Within SCAN, Li3Sc(BO3)2 (P21/c) is found to have a cell volume V of 228.5 Å³ and a number of atoms in the cell of 24.
Within optB88-vdW, Hf2Zr2C3N (R-3m) is found to have a volume of the conventional unit cell (hexagonal axes) of 304.5 Å³, a number of formula units Z of 3 and a volume per atom of 12.69 Å³.
rhombohedral CdIn$_5$Sn$_2$O$_{12}$ (R3, #146) was studied in r²SCAN, where its volume of the conventional unit cell (hexagonal axes, Z = 3) equals 774.0 Å³ and its volume per atom equals 12.90 Å³.
hexagonal V$_4$GaSnC$_2$ (P$\bar{6}$m2, #187) was studied in LDA, where its volume of the conventional unit cell equals 96.29 Å³ and its number of atoms in the cell equals 8.
Within LDA, hexagonal boron phosphide (BP) (P6$_3$/mmc, #194) is found to have a cell volume V (Z = 2) of 61.59 Å³.
Within PET-OMat-S (machine-learned potential), tetragonal PbCdSeTe (P$\bar{4}$m2, #115) is found to have a cell volume V (8 atoms) of 309.4 Å³.
orthorhombic Pb$_3$EuS$_4$ (Cmmm, #65) was studied in r²SCAN+rVV10, where its unit cell volume (16 atoms) equals 417.8 Å³ and its volume per atom equals 26.11 Å³.
Within GFN1-xTB (tight binding), monoclinic In$_3$GaNP$_2$As (Pm, #6) is found to have a cell volume V of 181.8 Å³ and a number of atoms in the cell of 8.
rhombohedral SrY(BO$_3$)$_2$ (R$\bar{3}$, #148) was studied in r²SCAN, where its unit cell volume (hexagonal axes) equals 399.6 Å³ and its number of atoms in the cell equals 30.
cubic IrRuCuAl (F$\bar{4}$3m, #216) was studied in MACE-MPA-0 (machine-learned potential), where its unit cell volume equals 214.4 Å³ and its number of atoms in the cell equals 16.
Within HSE, HgTlAlSeTe3 (P1) is found to have a unit cell volume (Z = 1) of 231.2 Å³.
Within r²SCAN, orthorhombic TaTiCN (Imm2, #44) is found to have a volume of the unit cell of 85.53 Å³, a number of formula units Z of 2 and a volume per atom of 10.69 Å³.
Within GGA-PBEsol, rhombohedral strontium disilicide (SrSi$_2$) (R$\bar{3}$m, #166) is found to have a unit cell volume (hexagonal axes) of 218.7 Å³ and a number of formula units Z of 3.
Within PET-MAD-S 1.6 (machine-learned potential), stishovite (silicon dioxide) is found to have a unit-cell volume of 46.75 Å³, a number of atoms in the cell of 6 and a volume per atom of 7.792 Å³.
Within r²SCAN, orthorhombic barium indate (Ba$_2$In$_2$O$_5$) (Ima2, #46) is found to have a volume of the unit cell of 614.9 Å³ and a number of formula units Z of 4.
Within PET-OMat-S (machine-learned potential), Y4SbP2Bi (P4/mmm) is found to have a conventional cell volume of 215.5 Å³ and a number of atoms in the cell of 8.
tetragonal AlLaRu$_2$Ge$_2$ (P4mm, #99) was studied in rev-vdW-DF2, where its unit cell volume equals 118.0 Å³, its number of atoms in the cell equals 6 and its volume per atom equals 19.67 Å³.
orthorhombic silicon carbide (SiC) (Cmmm, #65) was studied in rev-vdW-DF2, where its unit cell volume equals 116.7 Å³ and its number of atoms in the cell equals 8.
trigonal MgCd$_2$Se$_3$ (P3m1, #156) was studied in GGA-PBEsol, where its unit cell volume (6 atoms) equals 165.2 Å³.
GeSi5 (C2/m) was studied in PET-OMAD-S (machine-learned potential), where its cell volume V (24 atoms) equals 489.8 Å³ and its volume per atom equals 20.41 Å³.
Within MACE-MPA-0 (machine-learned potential), triclinic Cs$_2$Hg$_3$Sn$_2$S$_8$ (P$\bar{1}$, #2) (remark: doubtful: it relaxed to a cell whose proportions differ from the given one's by over 8%) is found to have a cell volume (15 atoms) of 503.3 Å³.
Within HSE, MgTi2Au3 (P4/mmm) is found to have a volume of the conventional unit cell (Z = 1) of 103.2 Å³.
trigonal ZnAm$_6$Si$_2$S$_{14}$ (P3, #143) was studied in r²SCAN, where its unit cell volume equals 500.0 Å³ and its number of formula units Z equals 1.
ZrTi3Ni8 (Immm) was studied in r²SCAN, where its unit cell volume equals 304.7 Å³ and its number of formula units Z equals 2.